Calculated properties

- Sr3Co2O6 (space group C2): HSE06 maximum absolute local magnetic moment on Co (atomic-sphere integration) 2.63 μ_B, maximum absolute local magnetic moment on O (atomic-sphere integration) 0.20 μ_B
- Ni3Pd2AuSe8 (space group R3m): HSE06 maximum absolute local magnetic moment on Ni (atomic-sphere integration) 1.03 μ_B, maximum absolute local magnetic moment on Pd (atomic-sphere integration) 0.34 μ_B, maximum absolute local magnetic moment on Se (atomic-sphere integration) 0.14 μ_B
- Ag3Cl2F3 (space group Cm): HSE06 maximum absolute local magnetic moment on Ag (atomic-sphere integration) 0.48 μ_B, maximum absolute local magnetic moment on Cl (atomic-sphere integration) 0.22 μ_B, maximum absolute local magnetic moment on F (atomic-sphere integration) 0.13 μ_B
- AgCu(SeO4)2 (space group P-1): HSE06 maximum absolute local magnetic moment on Cu (atomic-sphere integration) 0.79 μ_B, maximum absolute local magnetic moment on Ag (atomic-sphere integration) 0.56 μ_B
- Cr2RhPuO8 (space group Cmmm): HSE06 maximum absolute local magnetic moment on Pu (atomic-sphere integration) 2.46 μ_B, maximum absolute local magnetic moment on Cr (atomic-sphere integration) 2.34 μ_B, maximum absolute local magnetic moment on Rh (atomic-sphere integration) 0.36 μ_B, maximum absolute local magnetic moment on O (atomic-sphere integration) 0.20 μ_B
- Fe3O2F4 (space group C2/m): HSE06 maximum absolute local magnetic moment on Fe (atomic-sphere integration) 4.02 μ_B, maximum absolute local magnetic moment on O (atomic-sphere integration) 0.20 μ_B
- Ba6Ga2O (space group P21/c): HSE06 maximum absolute local magnetic moment on Ga (atomic-sphere integration) 0.18 μ_B
- Sr5(AsO4)3(O2) (space group P63/m): HSE06 maximum absolute local magnetic moment on O (atomic-sphere integration) 0.34 μ_B
- KCoScCl6 (space group C2): HSE06 maximum absolute local magnetic moment on Co (atomic-sphere integration) 2.69 μ_B
- Fe2SnBr6Cl2 (space group P-3): HSE06 maximum absolute local magnetic moment on Fe (atomic-sphere integration) 3.83 μ_B, maximum absolute local magnetic moment on Cl (atomic-sphere integration) 0.20 μ_B, maximum absolute local magnetic moment on Br (atomic-sphere integration) 0.11 μ_B
- NiGa2O4 (space group Imma): HSE06 maximum absolute local magnetic moment on Ni (atomic-sphere integration) 1.70 μ_B
- spinel Ni3O4: HSE06 maximum absolute local magnetic moment on Ni (atomic-sphere integration) 1.94 μ_B, maximum absolute local magnetic moment on O (atomic-sphere integration) 0.20 μ_B
- CsNaAsCl6 (space group P312): HSE06 maximum absolute local magnetic moment on As (atomic-sphere integration) 0.17 μ_B, maximum absolute local magnetic moment on Cl (atomic-sphere integration) 0.10 μ_B
- Na3Ag3CuF8 (space group C2/m): HSE06 maximum absolute local magnetic moment on Cu (atomic-sphere integration) 0.82 μ_B
- Ag6NiBr12 (space group R-3): HSE06 maximum absolute local magnetic moment on Ni (atomic-sphere integration) 1.61 μ_B
- Ni(O2)F (space group C2221): HSE06 maximum absolute local magnetic moment on Ni (atomic-sphere integration) 1.55 μ_B, maximum absolute local magnetic moment on O (atomic-sphere integration) 0.24 μ_B